First-principles data

compound & functional & remark & result \\
\hline
P4/nmm AcOCl(001) on P-4m2 CdZnTe2(001) [zincblende (100)] & r2SCAN+rVV10 with HSE06 band edges & - & VBO (AcOCl − CdZnTe$_{2}$) -2.86 eV; CBO (AcOCl − CdZnTe$_{2}$) 1.30 eV \\
cubic ZnS(110) on top of tetragonal CuAlSe$_{2}$(110) & HSE06 & - & VBO (ZnS − CuAlSe$_{2}$) -1.13 eV \\
Pbca PdS2(001) on Fd-3m Ge(110), fit 2 & r2SCAN+rVV10 with HSE06 band edges & - & VBO (PdS$_{2}$ − Ge) -0.370 eV; CBO (PdS$_{2}$ − Ge) -0.135 eV \\
cubic CsH(110) on top of cubic Si(110) & r2SCAN+rVV10 with HSE06 band edges & - & VBO (CsH − Si) -1.57 eV; CBO (CsH − Si) 0.532 eV \\
Fm-3m BaTe(100) on P2/c ScNbO4(010) & r2SCAN+rVV10 with HSE06 band edges & - & VBO (BaTe − ScNbO$_{4}$) 3.15 eV; CBO (BaTe − ScNbO$_{4}$) 0.0563 eV \\
cubic Cu$_{3}$VS$_{4}$(100) on top of rhombohedral KPrO$_{2}$(10$\bar{1}$4) & r2SCAN+rVV10 with HSE06 band edges & 4f levels left out & VBO (Cu$_{3}$VS$_{4}$ − KPrO$_{2}$) 0.65 eV; CBO (Cu$_{3}$VS$_{4}$ − KPrO$_{2}$) -2.37 eV \\
cubic Si(110) on top of tetragonal Ga$_{2}$AsP(112) [zincblende (110)], lattice match 2 & r2SCAN+rVV10 with HSE06 band edges & not checked against measurements & VBO (Si − Ga$_{2}$AsP) -0.06 eV; CBO (Si − Ga$_{2}$AsP) -0.70 eV \\
trigonal MgO$_{2}$H$_{2}$(0001) on top of cubic KBr(110) & r2SCAN+rVV10 with HSE06 band edges & - & VBO (MgO$_{2}$H$_{2}$ − KBr) -0.127 eV; CBO (MgO$_{2}$H$_{2}$ − KBr) 0.900 eV \\
trigonal BaMg$_{2}$P$_{2}$(0001) on top of trigonal AgScSe$_{2}$(0001), lattice match 2 & r2SCAN+rVV10 with HSE06 band edges & - & VBO (BaMg$_{2}$P$_{2}$ − AgScSe$_{2}$) -0.102 eV; CBO (BaMg$_{2}$P$_{2}$ − AgScSe$_{2}$) 0.303 eV \\
monoclinic YNbO$_{4}$(22$\bar{1}$) on top of trigonal SrMg$_{2}$As$_{2}$(0001) & r2SCAN+rVV10 with HSE06 band edges & - & VBO (YNbO$_{4}$ − SrMg$_{2}$As$_{2}$) -3.72 eV; CBO (YNbO$_{4}$ − SrMg$_{2}$As$_{2}$) -0.392 eV \\
tetragonal BaO$_{2}$(110) on top of rhombohedral BaTiF$_{6}$(11$\bar{2}$0) & r2SCAN+rVV10 with HSE06 band edges & - & VBO (BaO$_{2}$ − BaTiF$_{6}$) 4.67 eV; CBO (BaO$_{2}$ − BaTiF$_{6}$) 1.89 eV \\
P63/mmc BN(0001) on F-43m InSb(111)A, fit 2 & r2SCAN+rVV10 with HSE06 band edges & - & VBO (BN − InSb) -3.01 eV; CBO (BN − InSb) 2.29 eV \\
cubic AlP(100) on top of tetragonal ZnSnP$_{2}$(100), lattice match 3 & r2SCAN+rVV10 with HSE06 band edges & not checked against measurements & VBO (AlP − ZnSnP$_{2}$) -0.80 eV; CBO (AlP − ZnSnP$_{2}$) -0.25 eV \\
cubic Li$_{2}$Se(110) on top of cubic Ca$_{3}$SnO(110) & r2SCAN+rVV10 with HSE06 band edges & - & VBO (Li$_{2}$Se − Ca$_{3}$SnO) -3.51 eV; CBO (Li$_{2}$Se − Ca$_{3}$SnO) -0.0696 eV \\
monoclinic SrGa$_{4}$O$_{7}$(001) on top of tetragonal SnO$_{2}$(100), lattice match 2 & r2SCAN+rVV10 with HSE06 band edges & - & VBO (SrGa$_{4}$O$_{7}$ − SnO$_{2}$) 0.353 eV; CBO (SrGa$_{4}$O$_{7}$ − SnO$_{2}$) 1.87 eV \\
Cmc21 Gd3GaO6(110) on Cmc21 Si2N2O(100), fit 2 & r2SCAN+rVV10 with HSE06 band edges & 4f levels left out & VBO (Gd$_{3}$GaO$_{6}$ − Si$_{2}$N$_{2}$O) 0.833 eV; CBO (Gd$_{3}$GaO$_{6}$ − Si$_{2}$N$_{2}$O) -0.492 eV \\